| Compound | Space group | System | Theory | Remark | Result |
|---|---|---|---|---|---|
| Sc₃AuAl₃Sn₂ | P-62m, No. 189 | - | r2SCAN | - | CIE 1976 lightness 76; a* value 3; colour coordinate b* 2; chroma (C*_ab) 3 |
| Hg₃AsSe₄I | P6₃mc, No. 186 | - | r2SCAN+rVV10 | - | heat of formation -0.25 eV per atom |
| ScAuGe | F-43m, No. 216 | 300 K | r2SCAN | - | upper cut-off frequency enclosing 50% of the integrated spectral thermal conductivity κ(ω) for 100 nm grains 52 cm-1; upper cut-off frequency enclosing 90% of the integrated spectral thermal conductivity κ(ω) for 100 nm grains 95 cm-1 |
| Y6OsI10 | P-1 | - | r2SCAN+rVV10 | - | heat of formation -1.39 eV per atom |
| Cd₃Mg₃S₄Te₂ | P3m1, No. 156 | - | PET-OMat-S (machine-learned potential) | - | lowest optical-branch frequency at the BZ center (negative for an imaginary mode) 22.31 cm-1; Tr(κ_L)/3 at room temperature 4.412 W/(m·K); phonon thermal conductivity κ_ph in the plane normal to c at room temperature 4.879 W/(m·K); lattice thermal conductivity κ_L along c at room temperature 3.479 W/(m·K); mean phonon thermal conductivity κ_ph at room temperature, excluding phonon-isotope scattering 4.518 W/(m·K) |
| MgAl3O | P-3m1 | - | r2SCAN | - | mass density 2.85 g/cm^3; ΔE vs. competing phases 128 meV atom⁻¹; cohesive energy 4.13 eV per atom; DOS at E_F 0.24 per eV per atom |
| Zn₃BeS₄ | R3m, No. 160 | - | r2SCAN | - | m_e* (∥ ab) 0.24 m_e; electron mass parallel to the c-axis 0.24 m_e |
| Rb2ScV3F12 | R-3m | - | r2SCAN + spin-orbit coupling | - | m_orb(V) for M ∥ c -0.022 μB; orbital magnetic moment of vanadium with spins along the a axis -0.039 μB |
| YCrS₃ | Pnma, No. 62 | - | r2SCAN | - | V/N 18.2 Å3/atom |
| tetragonal Pb₂ZrTiO₆(100) [perovskite (110)]/orthorhombic Bi₂MoO₆(100) interface | - | - | r2SCAN+rVV10 | - | minimum interfacial distance 1.91 Å |
| Ibam Ba2ZnBi2(010) on I-42d SiO2(110) | - | - | r2SCAN+rVV10 | - | minimum interfacial distance 2.62 Å |
| TiCuGeSi | P4/nmm | - | r2SCAN | metallic, and in good metals electrons carry most of the heat | Wiedemann–Franz estimate of κ_e at room temperature 29 W/(m·K); B/G 1.56; longitudinal wave speed c_L 6.35 km/s; transverse sound velocity 3.73 km/s; average sound velocity 4.14 km/s; Θ_D 509 K; minimum lattice thermal conductivity κ_min 1.3 W/(m·K) |
| K2NiMo2O8 | Cmce | - | r2SCAN+U | - | hull distance 4 meV atom⁻¹; mass density 3.46 g/cm^3 |
| Sr₂TaN₃ | C2/c, No. 15 | N self-interstitial (Nᵢ) | r2SCAN with HSE06 band edges | further charges may be stable | (1-/3-) CTL above the VBM 3.13 eV; (1-/3-) CTL below the CBM 0.38 eV |
| In₃Ga₄SbAs₆ | R3m, No. 160 | - | PET-OMat-S (machine-learned potential) | without LO-TO splitting | highest-frequency Γ mode without LO–TO splitting 245 cm-1 |
| Ni3Ga7 | Im-3m | - | r2SCAN | - | mean coefficient of linear thermal expansion at 1000 K 14.2 ×10⁻⁶ K⁻¹; mean coefficient of linear thermal expansion at 1300 K 14.3 ×10⁻⁶ K⁻¹ |
| C14 WBe₂ | P6₃/mmc, No. 194 | - | r2SCAN | - | heat of formation -0.32 eV per atom |
| Nb₂P | Pnma, No. 62 | - | r2SCAN | - | ε_2 at 0.5 eV excluding the intraband (Drude) term 98; ε_2 at 0.75 eV excluding the intraband (Drude) term 66; ε_2 at 1 eV excluding the intraband (Drude) term 51; ε_2 at 1.25 eV excluding the intraband (Drude) term 35; ε_2 at 1.5 eV excluding the intraband (Drude) term 25; ε_2 at 2 eV excluding the intraband (Drude) term 22 |
| PaRu₃B (100) | Pm-3m, No. 221 | - | r2SCAN | - | work function φ 3.53 eV |
| BaAl₂Ti₂O₈ | P-3, No. 147 | - | Boltzmann equation in r2SCAN | - | fraction of the phonon thermal conductivity carried by interband tunneling at room temperature (r2SCAN BTE) 8.63 %; max-to-min anisotropy ratio of the phonon thermal conductivity at room temperature from r²SCAN BTE calculations 1.81; lattice thermal conductivity along the least conductive direction at room temperature (BTE, r2SCAN) 2.41 W/(m·K); average frequency-normalised phonon broadening at room temperature at the r2SCAN level 2.1 %; r2SCAN direction-averaged lattice thermal conductivity κ_L at room temperature 3.71 W/(m·K) |
| melt-quenched amorphous SiB₂.₇₉₂N₀.₃₇₅ (mass density 2.292 g cm⁻³) | - | - | r2SCAN+rVV10 | a learned potential made the glass; this method failed its lab check; its conductivities tend to be low | κ_AF(600 K) 1.18 W/(m·K) |
| TlMnPuCl₆ | P-31c, No. 163 | - | r2SCAN+U+rVV10 | - | magnetic moment on the manganese atom 4.49 μB; magnetic moment on the plutonium atom -4.70 μB; magnetic moment on the chlorine atom 0.04 μB |
| ZrRhGe | P-62m | - | r2SCAN | - | real part of the dielectric function at 633 nm 8.2; optical dielectric constant (imaginary part, 633 nm) 20 |
| Sr₃AuAl₃Ge₂ | P-62m, No. 189 | - | r2SCAN | - | bare intraband plasma frequency ħω_p 2.31 eV; lowest unscreened intraband plasma energy over electric-field directions 2.22 eV; lowest volume plasmon energy E_p 12.73 eV; α_s (opaque sample) 45 %; visible transmittance T_vis at a film thickness of 10 nm 18 %; width of the hyperbolic frequency range 0.00 eV |